Calculated properties

PbMg4SeTe4 (space group R3m) / r²SCAN / conventional cell volume (hexagonal axes) 1030 Å³ / number of atoms in the cell 30
Pb2VO4 (space group #139) / PET-OMat-S (machine-learned potential) / unit cell volume (14 atoms) 201.7 Å³
Sn2PtS6 (space group #162) / rev-vdW-DF2 / unit cell volume (9 atoms) 199.5 Å³
Au2SiTe3 (space group #36) / HSE06+D3(BJ) / volume of the unit cell 666.5 Å³ / number of atoms in the cell 24
Ga2Al3P5 (space group #8) / r²SCAN / conventional cell volume 407.8 Å³ / number of formula units Z 2
BaY2WTe6 (space group #6) / r²SCAN / unit-cell volume 2167 Å³ / number of formula units Z 6
Cs3LiF4 (space group C2/m) / r²SCAN / unit cell volume 710.7 Å³ / number of atoms in the cell 32
W4CuAgAl6 (space group #12) / MACE-MPA-0 (machine-learned potential) / conventional cell volume (Z = 2) 354.8 Å³ / volume per atom 14.78 Å³
barium disulfide (space group #33) / HSEsol / volume of the unit cell 347.6 Å³ / number of formula units Z 4 / volume per atom 28.97 Å³
zirconia (space group #29) / PBEsol / conventional cell volume 134.6 Å³ / number of formula units Z 4 / volume per atom 11.22 Å³
InGaP2 (space group #31) / PBE / unit-cell volume 188.1 Å³ / number of formula units Z 2
Ni5Cu (space group P4/mmm) / PBEsol / conventional cell volume (6 atoms) 63.13 Å³
Au2CuGe4 (space group #166) / HISS / unit-cell volume (hexagonal axes) 390.8 Å³ / number of formula units Z 3
CmVO4 (space group #141) / r2SCAN+U / cell volume (24 atoms) 342.2 Å³
NiAuF6 (space group #2) / r²SCAN / cell volume 199.2 Å³ / number of atoms in the cell 16
Ca4N2ClI (space group #166) / BLYP / unit-cell volume (hexagonal axes, 24 atoms) 529.5 Å³